First-principles data

Task: estimate the DFT-LDA result for ordered PbSn2S2Te0.5Se0.5 [Cm] (2 + 2 superlattice).
Answer: theoretical band gap E_g 0.9 eV

Task: estimate the r²SCAN result for ScSn2 [I4_1/amd].
Answer: density of electronic states at ε_F 0.47 per eV per atom

Task: estimate the r²SCAN result for ordered HfRhCuIn0.5Al0.5 [P-4m2].
Answer: electric field gradient V_zz at Rh -1.17 ×10²¹ V/m², asymmetry parameter of the electric field gradient at Rh 0.21, electric field gradient V_zz at Cu 0.65 ×10²¹ V/m², asymmetry parameter of the electric field gradient at Cu 0.33, absolute value of eQV_zz/h at the copper nucleus 3.47 MHz and highest nuclear quadrupole resonance frequency of copper 1.77 MHz

Q: What does r2SCAN+rVV10 give for K3As2Te4 [C2/c]?
A: The per-atom electron population of the occupied K(3p) states is 6.0, the centre of gravity of the occupied K 3p states with respect to the Fermi energy is -14.09 eV, the per-atom electron population of the occupied As(4s) states is 1.8, the centre of gravity of the occupied As 4s states with respect to the Fermi energy is -11.25 eV, the per-atom electron population of the occupied As(4p) states is 3.2 and the centre of gravity of the occupied As 4p states with respect to the Fermi energy is -4.07 eV.